At the r2SCAN level, Y2Rh5Ga2Bi (P4/mbm) shows a Vzz at the Y nucleus of -5.32 ×10²¹ V/m², a ηQ(Y) of 0.30, a Vzz at the Ga nucleus of -5.54 ×10²¹ V/m², a ηQ(Ga) of 0.01, a Ga quadrupolar coupling magnitude of 22.9 MHz and a highest-frequency Ga NQR line of 11.5 MHz.
According to r2SCAN, a (0001) slab of TiPd3 (P6_3/mmc) has a work function of 4.91 eV.
According to r2SCAN, a (10-10) slab of Sc4GeN3 (P6_3/mmc) has a surface energy per unit area of 1.44 J m-2.
At the r²SCAN+rVV10 level, C21H30AgF6Sb (R3) shows an average volume per atom of 8.7 Å³/atom.
At the r2SCAN level, Ba2PtGa7 (P-4m2) shows a Vzz at the Ba nucleus of -2.04 ×10²¹ V/m², a ηQ(Ba) of 0.02, a Ba quadrupolar coupling magnitude of 11.6 MHz and a highest-frequency Ba NQR line of 5.82 MHz.
According to HSE06, NaTlO2 (R-3m) has a calculated band gap of 1.84 eV.
At the PBEsol level, BaPdP (P63/mmc) shows an electronic density of states near the Fermi level (within about 0.2 eV) of 0.635 states/eV per atom, a Voigt–Reuss–Hill shear modulus of 30.24 GPa, a Young's modulus (Voigt–Reuss–Hill average) of 80.13 GPa, an elastic constant C11 of 133.8 GPa, an elastic constant C12 of 82.24 GPa and an elastic constant C13 of 40.64 GPa.
According to r²SCAN+rVV10, Fr4H3F (Pm-3m) has an electron effective mass mn* (density of states) of 0.38 mₑ, a 300 K effective density of conduction-band states NC of 5.8e+18 cm⁻³, an energy offset of the second conduction band from the first of 0.32 eV, a hole effective mass mp* of 0.59 mₑ, a DOS effective mass m*_DOS (holes) of 1.2 mₑ and an effective density of states at the valence band edge at 300 K of 3.2e+19 cm⁻³.
At the r2SCAN level, a crystalline Nb3ZrC4 gate on a-ZrO2, with 2 O/nm² at the interface (remark: a learned potential made the glass; this method failed its lab check) shows an effective work function of the metal on the dielectric of 3.645 eV.
According to r²SCAN+rVV10 with HSE06 band edges, the point defect Ga_W in 2H-tungsten(IV) selenide (under the most favorable growth conditions for the defect) (remark: further charges may be stable) has a defect formation energy at the valence band maximum (q = +1) of 3.75 eV, a defect formation energy at the valence band maximum (q = 0) of 3.53 eV and a defect formation energy at the valence band maximum (q = -1) of 4.09 eV.
At the HSE06 level, Nb substituting for Hf in Hf3ZrC2 (R-3m) (1 in 12) (remark: doubtful: it includes the strain energy of another functional's geometry) shows a ΔE_sub of 0.37 eV.
According to r²SCAN + SOC, electrons in La3ReO8 (Cmcm) has a maximum power factor per unit relaxation time (PF/τ) at 300 K of 8.7 ×10¹⁰ W/(m K² s), a maximum power factor per unit relaxation time (PF/τ) at 600 K of 12 ×10¹⁰ W/(m K² s) and a maximum power factor per unit relaxation time (PF/τ) at 900 K of 13 ×10¹⁰ W/(m K² s).